{"formula": "Hf₃Rh", "sg": "Cmcm, orthorhombic", "xc": "r²SCAN", "unit cell volume [Å³]": 317.1, "number of atoms in the cell": 16}